Formula  Space group  Theory  Result
AgCuNiSn  #160  PBEsol  cell volume V (hexagonal axes) 356.4 Å³; number of formula units Z 6
B27 FeB  -  PBE  cell volume V 64.25 Å³; number of formula units Z 4; volume per atom 8.031 Å³
CaCdVO<sub>3</sub>Te  #4  r2SCAN  unit cell volume 1432 Å³; number of atoms in the cell 70; volume per atom 20.45 Å³
ZrGe<sub>3</sub>  #63  r2SCAN  conventional cell volume 293.8 Å³; number of formula units Z 4
antiperovskite Sc3InC  Pm-3m  PBEsol  unit cell volume (5 atoms) 91.19 Å³
Ni2GaSb  Pmn21  PBE  cell volume V 126.4 Å³; number of formula units Z 2
AuGaGeSe<sub>4</sub>  #82  PBE  volume of the unit cell (Z = 2) 362.5 Å³
Ba<sub>2</sub>Mg<sub>2</sub>Sb<sub>3</sub>  #12  r2SCAN+rVV10  unit cell volume (28 atoms) 953.1 Å³